Formula & Space group & System & Functional & Remark & Result & experiment \\
\hline
monoclinic ordered Sn$_{0.75}$Ge$_{0.25}$S & #6 & at T = 600 K & r2SCAN+rVV10 & - & cubic forces at classical thermal displacements percent of harmonic 30; four phonon percent of heat carrying phonons scattering 16; tunnelling percent of conductivity 15 & - \\
tetragonal Ba$_{2}$TeSe$_{2}$ & #139 & Sb replacing Se & DFT-HSE06 & further charges may be stable & transition level above valence band (+3/+1) 0.40 eV; transition level below conduction band (+3/+1) 1.57 eV; transition level above valence band (+1/0) 0.50 eV; transition level below conduction band (+1/0) 1.47 eV; transition level above valence band (0/-1) 0.88 eV; transition level below conduction band (0/-1) 1.09 eV & - \\
orthorhombic Ba$_{4}$Fe$_{3}$S$_{6}$F$_{4}$ & #62 & - & DFT-r2SCAN & - & formation energy -2.33 eV/atom & - \\
monoclinic Sr$_{2}$(CN$_{2}$)Br$_{2}$ & #12 & - & DFT-r2SCAN & - & field gradient Vzz (N) 1.39 ×10²¹ V/m²; field gradient's asymmetry (N) 0.20; quadrupole coupling size (N) 0.686 MHz; highest NQR line (N) 0.548 MHz; field gradient Vzz (Br) 1.88 ×10²¹ V/m²; field gradient's asymmetry (Br) 0.63 & - \\
rhombohedral GeSn$_{6}$C & #160 & - & DFT-r2SCAN & - & density 5.577 g/cm³; mean distance to the nearest neighbour 2.582 Å; lattice constant a 4.362 Å; lattice constant c 43.20 Å; mean distance from the Sn site to its first shell of neighbours 2.747 Å & - \\
monoclinic Cs$_{2}$BH$_{4}$ & #11 & - & r2SCAN+rVV10 & - & colour CIELAB (L*) 30; colour CIELAB (a*) 21; colour CIELAB (b*) 36; colour CIELAB (C*) 42 & - \\
InNi2Sn & P4/mmm & on the lattice of PdNi2Sn & DFT-r2SCAN & - & mean distance to the nearest neighbour 2.674 Å; mean distance from the In site to its 12 nearest neighbours 2.690 Å & - \\
trigonal CsMgUBr$_{6}$ & #163 & - & r2SCAN+U & - & formation energy -1.83 eV/atom & - \\
Au2Zn2Bi & I4/mmm & - & DFT-r2SCAN & - & nearest neighbours (Au–Zn) 2.62 Å; nearest neighbours (Au–Bi) 3.12 Å & - \\
monoclinic BaPu(PO$_{4}$)$_{2}$ & #12 & - & DFT-r2SCAN & - & sizes of spin moments (with spin-orbit coupling, Pu) 3.37 μB; net spin moment (with spin-orbit coupling) 3.85 μB per formula unit & - \\
monoclinic YSc$_{3}$O$_{6}$ & #11 & Mg replacing Sc, Wyckoff 2e, x = 0.45, y = 0.25, z = 0.33 & r2SCAN with HSE06 band edges & - & emission width at 300 K (electron capture at charge 0) 0.68 eV & - \\
ScHf2NbN4 & P2/m & - & DFT-r2SCAN & - & field gradient Vzz (Sc) -0.33 ×10²¹ V/m²; field gradient's asymmetry (Sc) 0.90; quadrupole coupling size (Sc) 1.77 MHz; highest NQR line (Sc) 0.347 MHz; field gradient Vzz (Nb) -1.49 ×10²¹ V/m²; field gradient's asymmetry (Nb) 0.84 & - \\
orthorhombic tin(II) bromide (SnBr$_{2}$) & #62 & - & r2SCAN+rVV10 & - & shear modulus 7.9 GPa; Young's modulus 20.3 GPa; Poisson ratio 0.29; density 4.95 g/cm³; hydrostatic bulk modulus 15.8 GPa; universal anisotropy index 1.5 & density 4.92 g/cm³ \\
monoclinic Ca$_{3}$Ce$_{2}$PaP$_{6}$ & #12 & - & DFT-r2SCAN & - & formation energy -1.54 eV/atom & - \\
tetragonal copper gallium diselenide (CuGaSe$_{2}$) & #84 & - & DFT-r2SCAN & - & median energy of the optical transitions 5.771 eV & - \\
tetragonal SrPd$_{4}$BiAs$_{2}$ & #123 & - & DFT-r2SCAN & - & resistivity times mean free path along worst axis 19.6 ×10⁻¹⁶ Ω m² & - \\
orthorhombic Ti$_{3}$O & #65 & - & DFT-r2SCAN & - & reflectance (450 nm) 55 %; reflectance (550 nm) 58 %; reflectance (633 nm) 57 %; reflectance (650 nm) 58 % & - \\
TlTaBr6 & C2/c & - & r2SCAN+rVV10 & - & hole mass (at 21° from [10−1]) 1.1 m_e; hole mass (along b) 1.7 m_e; hole mass (at 16° from [101]) 2.6 m_e & - \\
rhombohedral Ge$_{2}$SiN$_{4}$ & #148 & - & DFT-r2SCAN & - & formation energy -0.52 eV/atom & - \\
SrPdCu4 & P-6m2 & +1.5% biaxial strain in the (0001) plane & AM05 & doubtful: the k-mesh, or the interpolation on it, may be too coarse & density of states within about 0.2 eV of the Fermi level 0.309 states/eV per atom & - \\
BiCu3O6 & Cmmm & - & DFT-r2SCAN & - & density 7.36 g/cm³; energy above competing phases 95 meV/atom; cohesive energy 3.82 eV/atom; states at Fermi level 0.24 per eV per atom & - \\
monoclinic PbCuF$_{4}$(100) surface & #12 & film 11.7 angstroms in thickness & DFT-PBEsol & - & mean distance to the nearest neighbour 1.977 Å; distance between the film's outermost nuclei 10.41 Å; shortest distance between two atoms 1.876 Å & - \\
CsSnAs & C2/m & - & r2SCAN + SOC & - & valence spin splitting 0.00 meV; valence spin splitting coefficient α 0.00 eV Å; conduction spin splitting 0.00 meV; conduction spin splitting coefficient α 0.00 eV Å & - \\
tetragonal FeCo$_{3}$Ga$_{4}$ & #123 & - & MACE-MPA-0 (machine-learned potential) & - & lowest optical phonon at the zone centre (negative if imaginary) 90.20 cm⁻¹ & - \\
hexagonal NbSeS & #187 & - & r2SCAN+rVV10 & - & colour CIELAB (L*) 64; colour CIELAB (a*) -1; colour CIELAB (b*) -7; colour CIELAB (C*) 7 & - \\
tetragonal Ti$_{2}$Ir$_{2}$In & #127 & - & DFT-r2SCAN & - & states at the Fermi level per eV per atom of its element (Ti 3d) 0.90; states at the Fermi level per eV per atom of its element (Ir 5d) 0.30; states at the Fermi level per eV per atom of its element (In 5s) 0.041; states at the Fermi level per eV per atom of its element (In 5p) 0.48 & - \\
KNa2AuO2 & Pnnm & holes & HSE06 + SOC & The holes are so heavy that they may hop rather than move in bands, which the calculation assumes & highest power factor over relaxation time (300 K) 6.8 ×10¹⁰ W/(m K² s); highest power factor over relaxation time (600 K) 5.7 ×10¹⁰ W/(m K² s); highest power factor over relaxation time (900 K) 5.2 ×10¹⁰ W/(m K² s) & - \\
orthorhombic silicon monosulfide (SiS) & #36 & - & r2SCAN + SOC & The undoped crystal's own electrons and holes change the coefficient by 10 μV/K or more up to 10¹⁹ per cm³ at 600 K and up to 10¹⁹ at 900 K, and the second set's often at heavier doping and lower temperature too. Those values, of which some even have their sign reversed, hang on the gap, and on giving electrons and holes the same relaxation time. r2SCAN usually makes a gap too narrow. HSE06 gives these bands a gap of 0.83 eV & undoped conductivity over relaxation time (c, 300 K) 0.0060 ×10¹⁸ per Ω m s; undoped conductivity over relaxation time (c, 600 K) 0.49 ×10¹⁸ per Ω m s; undoped conductivity over relaxation time (c, 900 K) 2.7 ×10¹⁸ per Ω m s & - \\
hexagonal Sc$_{3}$RuAl$_{3}$Si$_{2}$ & #189 & - & DFT-r2SCAN & - & quadrupole coupling size (Ru) 18.4 MHz; highest NQR line (Ru) 5.52 MHz; field gradient Vzz (Al) -2.84 ×10²¹ V/m²; field gradient's asymmetry (Al) 0.59; quadrupole coupling size (Al) 10.1 MHz; highest NQR line (Al) 2.85 MHz & - \\
orthorhombic Nb$_{4}$Mo$_{3}$Ru & #47 & - & DFT-r2SCAN & - & elastic constant (C11) 413 GPa; elastic constant (C12) 143 GPa; elastic constant (C13) 138 GPa; elastic constant (C22) 353 GPa; elastic constant (C23) 199 GPa; elastic constant (C33) 352 GPa & - \\
ThCoSn & P-62m & - & DFT-r2SCAN & - & shear modulus 52.1 GPa; Young's modulus 136 GPa; Poisson ratio 0.31; density 10.8 g/cm³; hydrostatic bulk modulus 116 GPa; universal anisotropy index 0.24 & - \\
trigonal SrInGaF$_{6}$ & #149 & - & DFT-r2SCAN & - & nearest neighbours (Ga–F) 1.91 Å; nearest neighbours (Sr–F) 2.42 Å; nearest neighbours (In–F) 2.77 Å & - \\